Calculations on bilayer LiClO2 with r²SCAN+rVV10 (remark: this method failed a lab check: normal stiffness) yield a normal stiffness of 57.5 GPa/nm. Calculations on CaLa2N [P-3m1] with r²SCAN+rVV10 yield an elastic constant (C11) of 81.6 GPa, an elastic constant (C12) of 27.0 GPa, an elastic constant (C13) of 14.5 GPa, an elastic constant (C33) of 73.9 GPa, an elastic constant (C44) of 7.8 GPa and an elastic constant (C14) of -6.1 GPa. With r2SCAN meta-GGA, we obtain for Hf4GeC2 [Cmcm] a mean Bader basin volume (Hf) of 13.9 Å³, a mean Bader basin volume (Ge) of 24.2 Å³ and a mean Bader basin volume (C) of 14.7 Å³. Calculations on (10-11)-oriented Ti5Si3 contact on (001)-oriented silicon, with germanium substituted for silicon at the interface (1.69 × 10¹⁴ atoms per square centimeter) with HSE06 hybrid DFT (remark: the contact is strongly strained; an idealized interface; the same calculation in r2SCAN failed its lab check) yield a segregation energy (from the interior of Si) of -0.04 eV, a segregation energy (from the interior of Ti5Si3) of -0.20 eV and a partition energy (inside Ti5Si3 less inside Si) of 0.16 eV. With r2SCAN meta-GGA, we obtain for PtY2SrO6 [P2_1/c] an electron density of states mass of 3.3 m_e, an effective density of conduction states at 300 K of 1.5e+20 per cm³, a distance to the next conduction band of 0.00 eV, a hole mass of 2.9 m_e, a hole density of states mass of 3.0 m_e and an effective density of valence states at 300 K of 1.3e+20 per cm³. Calculations on La4N2Te3 [C2/c] with DFT (PBEsol) (remark: doubtful) yield a mean electronic relative permittivity of 9.108 and a long-wavelength refractive index (mean over directions) of 3.018. With r²SCAN+rVV10, we obtain for ordered Ba0.25Ca0.75I2 [R-3m] a nearest neighbours (Ca–I) of 3.14 Å and a nearest neighbours (Ba–I) of 3.39 Å. With r²SCAN+U, we obtain for stibivanite-2M (VSb2O5) (T = 300 K) a frequency below which heat is carried in 100 nm grains (50%) of 61 cm-1 and a frequency below which heat is carried in 100 nm grains (90%) of 333 cm-1.